Simulation summary

Task: estimate the r²SCAN+rVV10 result for Cs2PbNb6Br18 (R-3, No. 148).
Answer: formation energy from the elements -1.26 eV atom⁻¹

Q: What does r2SCAN give for Ti2Cu4Zn3 (P-3m1, No. 164)?
A: The formation energy from the elements is -0.14 eV atom⁻¹.

Task: estimate the rev-vdW-DF2 result for Rb2CaCdF6 (Fm-3m).
Answer: formation energy from the elements -3.05 eV atom⁻¹

Task: estimate the r²SCAN+rVV10 result for Ba2SrIr (Immm).
Answer: formation energy from the elements -0.17 eV atom⁻¹

Task: estimate the r²SCAN+rVV10 result for RbIrSe2 (P-3m1, No. 164).
Answer: formation energy from the elements -0.74 eV atom⁻¹

Task: estimate the r²SCAN+rVV10 result for C14H12BrNO (P-1, No. 2).
Answer: formation energy from the elements -0.07 eV atom⁻¹

Task: estimate the PET-OMat-S (machine-learned potential) result for K2SnBrI3 (Immm, No. 71).
Answer: formation energy from the elements -1.21 eV atom⁻¹

Task: estimate the PBEsol result for ordered Cs1.5Rb0.5NaP (P3m1, No. 156).
Answer: formation energy from the elements -0.25 eV atom⁻¹